First-principles data

Crystal  Symmetry  Theory  Result
ordered AuI0.5Br0.5  P2/c, No. 13  r2SCAN+rVV10  nearest neighbours (Au–Br) 2.47 Å; nearest neighbours (Au–I) 2.57 Å
NaOsF6  Fm-3m  r²SCAN  nearest neighbours (Os–F) 1.89 Å; nearest neighbours (Na–F) 2.27 Å
C7H8BrNO2S  P21/c  r2SCAN+rVV10  nearest neighbours (H–N) 1.02 Å; nearest neighbours (C–H) 1.08 Å; nearest neighbours (C–C) 1.39 Å; nearest neighbours (O–S) 1.44 Å; nearest neighbours (C–Br) 1.90 Å
Sc2GaS  Cmcm  r²SCAN  nearest neighbours (Sc–S) 2.53 Å; nearest neighbours (Ga–Ga) 2.55 Å
Cs2ZrI4Br2  C2/m  r2SCAN+rVV10  nearest neighbours (Zr–Br) 2.60 Å; nearest neighbours (Zr–I) 2.88 Å; nearest neighbours (Cs–Br) 3.77 Å
intermetallic Eu2Pt7  P6_3/mmc, No. 194  r²SCAN  nearest neighbours (Pt–Pt) 2.69 Å; nearest neighbours (Eu–Pt) 3.10 Å
magnesium nickel germanide Mg2NiGe  P6_3/mmc, No. 194  r²SCAN  nearest neighbours (Ni–Ge) 2.41 Å; nearest neighbours (Mg–Ni) 2.79 Å
NpF5  I4/m  r2SCAN+rVV10  nearest neighbours (Np–F) 2.01 Å
intermetallic LaNiRh4Sn2  R-3m, No. 166  r²SCAN  nearest neighbours (Ni–Rh) 2.49 Å; nearest neighbours (Rh–Sn) 2.63 Å; nearest neighbours (La–Rh) 3.09 Å
Sc5IrPt2  Pbam  r²SCAN  nearest neighbours (Sc–Ir) 2.57 Å; nearest neighbours (Sc–Pt) 2.62 Å
Ag1 As1 O1 Pu1  P4/nmm, No. 129  r²SCAN  nearest neighbours (Pu–O) 2.33 Å; nearest neighbours (Ag–As) 2.71 Å
As1 H1 O4 Sr1  P2/c, No. 13  r²SCAN  nearest neighbours (H–O) 1.20 Å; nearest neighbours (As–O) 1.66 Å; nearest neighbours (Sr–O) 2.54 Å
CrMn3Ir12  P4/mmm  r²SCAN  nearest neighbours (Cr–Ir) 2.68 Å; nearest neighbours (Ir–Ir) 2.68 Å; nearest neighbours (Mn–Ir) 2.69 Å
LiAc2RhO6  C2/m  r²SCAN  nearest neighbours (Rh–O) 1.95 Å; nearest neighbours (Li–O) 2.05 Å; nearest neighbours (Ac–O) 2.55 Å
intermetallic V6CrPt  Amm2, No. 38  r²SCAN  nearest neighbours (V–Cr) 2.50 Å; nearest neighbours (V–V) 2.53 Å; nearest neighbours (V–Pt) 2.62 Å
intermetallic SrAu2GaSn  P4/nmm, No. 129  r²SCAN  nearest neighbours (Au–Ga) 2.52 Å; nearest neighbours (Au–Sn) 2.86 Å; nearest neighbours (Sr–Au) 3.45 Å
Ba6Sb2PI3  C2/m  r2SCAN+rVV10  nearest neighbours (Ba–P) 3.22 Å; nearest neighbours (Ba–Sb) 3.40 Å; nearest neighbours (Ba–I) 3.66 Å
intermetallic V4W4Mo3  C2/m, No. 12  r²SCAN  nearest neighbours (V–Mo) 2.65 Å; nearest neighbours (V–V) 2.65 Å; nearest neighbours (W–Mo) 2.67 Å; nearest neighbours (W–W) 2.68 Å
TaNb5C6  C2/m  r²SCAN  nearest neighbours (Ta–C) 2.22 Å; nearest neighbours (Nb–C) 2.24 Å
S1 Te1  P1, No. 1  r2SCAN+rVV10  nearest neighbours (S–S) 2.07 Å; nearest neighbours (Te–S) 2.46 Å
C14H18O3  P1, No. 1  r2SCAN+rVV10  nearest neighbours (H–O) 0.98 Å; nearest neighbours (C–H) 1.08 Å; nearest neighbours (C–C) 1.33 Å; nearest neighbours (C–O) 1.42 Å
Ba7 H12 I2  P-6, No. 174  r²SCAN  nearest neighbours (Ba–H) 2.56 Å; nearest neighbours (Ba–I) 3.53 Å; nearest neighbours (H–I) 3.55 Å
lithium cerium thorium selenide Li3Ce2ThSe6  C2/m, No. 12  r²SCAN  nearest neighbours (Li–Se) 2.84 Å; nearest neighbours (Th–Se) 2.93 Å; nearest neighbours (Ce–Se) 2.99 Å
intermetallic Mg24Zr5  I-43m, No. 217  r²SCAN  nearest neighbours (Mg–Mg) 2.79 Å; nearest neighbours (Mg–Zr) 3.10 Å